Computed values

Crystal & Space group & System & Functional & Binding energy of a single interstitial H atom [eV] & ΔV on adding one H atom [Å^3] & net spin moment change of the simulation cell after inserting one hydrogen atom [μ_B] \\
\hline
PuNi3-type YNi3 & - & H interstitial (H_i) & DFT (r2SCAN) & 0.20 & 3.2 & -0.57 \\
hexagonal Ga1 Ir1 U1 & P-62m, No. 189 & H interstitial (H_i) & DFT (r2SCAN) & -0.33 & 4.7 & 0.26 \\
CaCu5-type SrCu5 & P6/mmm, No. 191 & H interstitial (H_i) & DFT (r2SCAN) & 0.09 & 2.7 & 0.00 \\
tetragonal Al8 Re4 Y1 & I4/mmm, No. 139 & H interstitial (H_i) & DFT (r2SCAN) & 0.13 & 1.3 & 0.00 \\